First-principles data

As2 Be1 (C2/c) / HSE06 / shortest distance from Be to its first shell of neighbours 2.202 Å / longest distance from Be to its first shell of neighbours 2.267 Å